ZrAgNi4 (F-43m) by vdW-DF-C09 → unit cell volume 308.5 Å³, number of formula units Z 4
tetragonal ZrAuAl2 (P4/mmm, tetragonal) by r2SCAN → unit cell volume 69.52 Å³, number of atoms in the cell 4
monoclinic RuAl7 (P2/m, monoclinic) by SG4 → unit cell volume (8 atoms) 122.0 Å³
Mn2Si5N8 (P21) by r2SCAN → unit cell volume 353.1 Å³, number of atoms in the cell 30
hexagonal Mg3CoAl3Si2 (P-62m, hexagonal) by r2SCAN → unit cell volume 146.3 Å³, number of atoms in the cell 9, volume per atom 16.26 Å³
tetragonal Ti4TaCo3 (P4/mmm, tetragonal) by PET-OMat-S (machine-learned potential) → unit cell volume 114.5 Å³, number of atoms in the cell 8
triclinic HfTiCr6C4N4 (P-1, triclinic) by HSEsol → unit cell volume (16 atoms) 137.3 Å³
Li4BaZn (Cmcm) by r2SCAN → unit cell volume (24 atoms) 624.2 Å³, volume per atom 26.01 Å³
Li5V2Fe4C2F5 (P4/nmm) by r2SCAN → unit cell volume 662.4 Å³, number of formula units Z 4
rhombohedral GeSb2S2Te2 (R3m, rhombohedral) by rev-vdW-DF2 → unit cell volume (hexagonal axes, Z = 3) 551.8 Å³
D0a MoNi3 by PET-OMat-S (machine-learned potential) → unit cell volume 94.42 Å³, number of formula units Z 2
monoclinic Ti4N4SO (Cm, monoclinic) by PBE → unit cell volume 343.4 Å³, number of atoms in the cell 20, volume per atom 17.17 Å³
tetragonal VCuZn6 (P4/mmm, tetragonal) by r2SCAN+rVV10 → unit cell volume 105.8 Å³, number of formula units Z 1
tetragonal RuSb2O6 (P42/mnm, tetragonal) by r2SCAN → unit cell volume (18 atoms) 209.7 Å³
tetragonal RhNiAl2 (P4/mmm, tetragonal) by PBEsol → unit cell volume 49.89 Å³, number of formula units Z 1
MnP-type PtGe by PBEsol → unit cell volume (8 atoms) 129.4 Å³, volume per atom 16.18 Å³
La2RuPd (P4/mmm) by LDA → unit cell volume (4 atoms) 87.68 Å³
tetragonal MgYZn2Hg (I-4m2, tetragonal) by r2SCAN → unit cell volume (Z = 2) 203.0 Å³, volume per atom 20.30 Å³
monoclinic NaCo2O4 (C2/m, monoclinic) by r2SCAN → unit cell volume 147.1 Å³, number of atoms in the cell 14, volume per atom 10.51 Å³
cubic AuSnSb (P-43m, cubic) by PBEsol → unit cell volume (12 atoms) 303.4 Å³
tetragonal Y5InTe4 (I4/m, tetragonal) by r2SCAN+rVV10 → unit cell volume (20 atoms) 585.0 Å³
orthorhombic Y4BSeS2 (Cmmm, orthorhombic) by r2SCAN → unit cell volume (16 atoms) 345.9 Å³
IrMoNi2Si4 (Pm) by PBEsol → unit cell volume 104.1 Å³, number of atoms in the cell 8, volume per atom 13.01 Å³
orthorhombic Sc2InGa3N6 (Amm2, orthorhombic) by PET-MAD-S 1.6 (machine-learned potential) → unit cell volume 255.5 Å³, number of formula units Z 2